Calculated properties

Compound  Space group  Case  Functional  Remark  Result
F3LiPd  No. 161  -  BEEF-vdW  -  crystal density 4.36 g/cm^3
ScAl3C3  P63/mmc  neutral Al interstitial, 42-atom cell, from the pure elements  r2SCAN meta-GGA  doubtful  E_form 4.25 eV
BN  No. 216  +2% biaxial strain parallel to (001), zero out-of-plane strain  GGA-PBEsol  -  avg. NN distance rNN 1.583 Å; shortest center-to-vertex distance in the B coordination polyhedron 1.583 Å; distance from B to its farthest first-shell neighbor 1.583 Å
O6ScSn2Ta  No. 146  -  HSE06+D3  -  atomic volume 15.8 A^3/atom
U2PN  C2/m  -  r2SCAN+rVV10  -  crystal density 11.99 g/cm^3; E_coh 6.39 eV atom⁻¹; DOS at EF 0.574 per eV per atom
AlNaP2S6  No. 163  -  r2SCAN+rVV10  -  crystal density 2.43 g/cm^3; energy above the convex hull of competing phases 19 meV per atom; E_coh 3.80 eV atom⁻¹
HfO4Sn  No. 65  -  GGA-PBEsol  -  crystal density 8.118 g/cm^3; avg. NN distance rNN 2.073 Å; lattice constant a 6.772 Å; lattice constant b 6.824 Å; lattice parameter c 3.197 Å; avg. NN distance at the Hf site (6 neighbors) 2.072 Å
cubic CdCl3Cs  -  at p = 0.5 GPa  GGA-PBEsol  -  minimum optical phonon frequency ω_min at the Γ point (imaginary modes negative) 46.51 1/cm